At the hybrid DFT (HSE06) level, orthorhombic FrNiVF6 (space group Imma, No. 74) shows a magnitude of the largest Ni magnetic moment within atomic spheres of 1.76 Bohr magnetons and a magnitude of the largest V magnetic moment within atomic spheres of 1.53 Bohr magnetons.
At the hybrid DFT (HSE06) level, trigonal MgMoF6 (space group P-31c, No. 163) shows a magnitude of the largest Mo magnetic moment within atomic spheres of 1.13 Bohr magnetons.
At the hybrid DFT (HSE06) level, orthorhombic Cu3B6O12·H2O (space group Fdd2, No. 43) shows a magnitude of the largest Cu magnetic moment within atomic spheres of 0.78 Bohr magnetons.
At the hybrid DFT (HSE06) level, K2CuBr4 (space group P4/mmm) shows a magnitude of the largest Cu magnetic moment within atomic spheres of 0.53 Bohr magnetons.